GaAl4PAs4 (#44) by r2SCAN → volume of the unit cell (20 atoms) 447.1 Å³
Ni4BeSi (#123) by r2SCAN → volume of the unit cell (12 atoms) 118.0 Å³
CrW3C2N2 (#187) by MACE-MPA-0 (machine-learned potential) → volume of the unit cell 78.88 Å³, number of atoms in the cell 8
IrSbTe (Pca21) by PET-MAD-S 1.6 (machine-learned potential) → unit cell volume (12 atoms) 270.4 Å³, volume per atom 22.54 Å³
Ge2SnTe4 (#12) by PBEsol → volume of the conventional unit cell 405.9 Å³, number of atoms in the cell 14
La4Al4SeS (C2/m) by SevenNet-l3i5 (machine-learned potential) → conventional cell volume 526.2 Å³, number of formula units Z 2
lithium iron(III) oxide (#58) by r2SCAN → volume of the conventional unit cell 68.80 Å³, number of formula units Z 2, volume per atom 8.600 Å³
Bi7Ru3O18 (#8) by r2SCAN → cell volume 1557 Å³, number of atoms in the cell 112, volume per atom 13.90 Å³